First-principles data

orthorhombic Y2SSe2 [Immm] by DFT-PBEsol -> softest optical mode frequency at q = 0 (negative if unstable) 92.40 cm⁻¹, average high-frequency dielectric constant 7.414, zero-frequency electronic refractive index (directional average) 2.723
orthorhombic HfZrRh2 [Amm2] by DFT (r2SCAN) -> ρλ along the worst axis 20.0 ×10⁻¹⁶ Ω m²
C-type Dy2O3, Al_Dy, 8a (0, 0, 0) by hybrid DFT (HSE06) (remark: further charges may be stable; 4f levels left out) -> (3+/2+) charge transition level above the VBM 0.44 eV, (3+/2+) charge transition level below the CBM 5.04 eV, (2+/0) charge transition level above the VBM 0.80 eV, (2+/0) charge transition level below the CBM 4.68 eV
Sc2Ni4ZnGa3 [P-4m2] by DFT (r2SCAN) -> density of states at the Fermi energy 0.45 per eV per atom
trigonal CaNi6B4 [P-3m1] by DFT (r2SCAN) -> spectral width of the indefinite-permittivity range 0.00 eV, ⟨ε2^inter⟩ (800–2500 nm) 29
tetragonal Y5Rh2Au [I4/mcm] by DFT (r2SCAN) -> dNN(Y–Rh) 2.85 angstrom, dNN(Y–Au) 3.20 angstrom
cubic NaBaTiTaO6 (100) [F-43m] by DFT (r2SCAN) -> specific surface energy 1.04 J m⁻²
cubic CdNpF6 [Fm-3m] by r2SCAN+U -> E_VBM − E_VBM(opposite spin) 2.04 eV, onset of opposite-spin states above the bottom of the conduction band 0.41 eV
monoclinic BiSc3S6 [P2_1/m], conduction electrons by r2SCAN with spin–orbit coupling -> maximum S²σ/τ at 300 K 4.5 ×10¹⁰ W/(m K² s), maximum S²σ/τ at 600 K 7.5 ×10¹⁰ W/(m K² s), maximum S²σ/τ at 900 K 8.1 ×10¹⁰ W/(m K² s)
orthorhombic CsCuCdF6 [Imma] by DFT (r2SCAN) -> average partial charge on cesium by Bader partitioning 0.95 e, average partial charge on copper by Bader partitioning 1.77 e, average partial charge on cadmium by Bader partitioning 1.52 e, average partial charge on fluorine by Bader partitioning -0.71 e
tetragonal K2AlInTe4 [I-42m] by DFT (LDA) -> ΔEf -0.78 eV per atom
rhombohedral InSbGeTe4 [R3m], under biaxial strain of +2% in the (0001) plane, other dimensions fixed by r2SCAN+rVV10 -> average nearest-neighbor distance 2.971 angstrom, shortest Sb–neighbor distance in the first coordination shell 3.005 angstrom, maximum first-shell Sb–neighbour separation r_max 3.221 angstrom
monoclinic C3H12BiCl3N6S3 [Cc] by hybrid DFT (HSE06) -> computed band gap 4.03 eV
rhombohedral Hg3TiO2F6 [R-3m] by r2SCAN+rVV10 -> magnitude of the O quadrupole coupling constant 10.7 MHz, position of the highest-frequency peak in the oxygen NQR spectrum 3.22 MHz, principal component of the electric field gradient at the fluorine site 3.68 ×10²¹ V/m², asymmetry parameter of the electric field gradient at F 0.02
Rb2KTaNb2O9 [P3m1] by DFT-PBEsol -> incompressibility 125 GPa
monoclinic La3BiO3 [C2/m], hole carriers by r2SCAN with spin–orbit coupling (remark: The undoped crystal's own electrons and holes change the coefficient by 10 μV/K or more up to 10¹⁸ per cm³ at 600 K and up to 10¹⁹ at 900 K, and the second set's often at heavier doping and lower temperature too. Those values hang on the gap, and on giving electrons and holes the same relaxation time. r2SCAN usually makes a gap too narrow. HSE06 gives these bands a gap of 0.89 eV) -> S at carrier concentration 1e+18 cm⁻³ and T = 900 K 386 uV/K, S at carrier concentration 1e+19 cm⁻³ and T = 900 K 416 uV/K, S at carrier concentration 1e+20 cm⁻³ and T = 900 K 271 uV/K, S at carrier concentration 1e+21 cm⁻³ and T = 900 K 83 uV/K
monoclinic CdSbO2I [P2_1/m] by DFT (r2SCAN) -> V/N 21.1 A^3/atom
rhombohedral Au2BiSb [R-3m], antimony-121 Mössbauer spectra by r2SCAN+rVV10 -> Sb IS vs. InSb -1.64 mm/s, nuclear quadrupole coupling constant of antimony -0.44 mm/s, principal component of the electric field gradient at the antimony site 0.99 ×10²¹ V/m², asymmetry parameter of the electric field gradient at Sb 0.00
cubic SrCaAgBi [F-43m], conduction electrons by r2SCAN with spin–orbit coupling (remark: The undoped crystal's own electrons and holes change the coefficient by 10 μV/K or more up to 10¹⁹ per cm³ at 300 K, up to 10²⁰ at 600 K and up to 10²⁰ at 900 K, and the second set's often at heavier doping and lower temperature too. Those values hang on the gap, and on giving electrons and holes the same relaxation time. r2SCAN usually makes a gap too narrow. HSE06 gives these bands a gap of 0.05 eV) -> maximum S²σ/τ at 300 K 57 ×10¹⁰ W/(m K² s), maximum S²σ/τ at 600 K 150 ×10¹⁰ W/(m K² s), maximum S²σ/τ at 900 K 210 ×10¹⁰ W/(m K² s)
orthorhombic Cr2MoFe6Si3 [Immm] by DFT (r2SCAN) -> mean density of states in a window of roughly ±0.4 eV centred on EF 0.591 states/eV per atom, spin polarization near the Fermi level 73.55 %, maximum local spin moment 2.071 μ_B
amorphous In14.9Sn10.8Ge7.1Zn4.5O62.7 by r2SCAN+rVV10 (remark: a learned potential made the glass) -> Cahill-Watson-Pohl minimum thermal conductivity at T = 300 K 0.89 W/m·K, Cahill–Pohl κ_min(T → ∞) 0.99 W/m·K, longitudinal sound speed cL 4.81 km/s, transverse acoustic velocity 2.48 km/s
trigonal RbAu3S2 [P-3m1] by WC -> directionally averaged hole effective mass (harmonic mean) 0.540 m0
Ruddlesden-Popper Ba2SnO4 [I4/mmm] by TM -> computed band gap 2.90 eV
tetragonal Cd2STe [P-4m2] by PET-MAD-S 1.6 (machine-learned potential) -> V/N 30.0 A^3/atom
orthorhombic CrIr3 [Pmmn] by r2SCAN with spin–orbit coupling -> MAE per unit volume 4.60 MJ/m³, magnetocrystalline anisotropy energy 1.6 meV per magnetic atom
Sc3Au11 [Immm] by DFT (r2SCAN) -> ħω_p 4.03 eV, Fermi velocity vF (rms) 5.02 ×10⁵ m/s, resistivity–mean free path product (ρλ) 16.6 ×10⁻¹⁶ Ω m², ħω_p,min 3.79 eV, plasma frequency along the direction where it is highest 4.33 eV, product of resistivity and electron mean free path along the most favourable axis 15.0 ×10⁻¹⁶ Ω m²
tetragonal CaMg2SbN [P4/mmm] by hybrid DFT (HSE06) -> computed band gap 0.68 eV
orthorhombic Sc14ZrTi [Amm2] by DFT (r2SCAN) -> principal component of the electric field gradient at the zirconium site 4.93 ×10²¹ V/m², asymmetry parameter of the electric field gradient at Zr 0.59, magnitude of the Zr quadrupole coupling constant 21.0 MHz, position of the highest-frequency peak in the zirconium NQR spectrum 5.94 MHz, principal component of the electric field gradient at the titanium site 1.69 ×10²¹ V/m², asymmetry parameter of the electric field gradient at Ti 0.88
Mg6S2Te3Se [Cm] by DFT (r2SCAN) -> directionally averaged hole effective mass (harmonic mean) 0.521 m0, modulus of rigidity (Hill average) 16.13 GPa, polycrystalline Young's modulus (Hill) 43.16 GPa, ν (Hill average) 0.338, polycrystalline longitudinal sound velocity 4.497 km/s
orthorhombic PbHg3Se3Te [Pmm2] by TM -> computed Eg (direct) 0.974 eV
orthorhombic Be2Te7Cl6 [Pnnm], H_i by r2SCAN+rVV10 with HSE06 band edges -> (1+/0) charge transition level above the VBM 0.98 eV, (1+/0) charge transition level below the CBM 0.82 eV, (0/1−) charge transition level above the VBM 1.11 eV, (0/1−) charge transition level below the CBM 0.69 eV
monoclinic Cu2In2Te3S [C2], Mg_Cu, at the allowed chemical potentials that minimize its formation energy by r2SCAN+rVV10 with HSE06 band edges -> ΔEf(q = +1) with the Fermi energy at the VBM 0.44 eV, ΔEf(q = 0) with the Fermi energy at the VBM 1.42 eV, ΔEf(q = -1) with the Fermi energy at the VBM 3.10 eV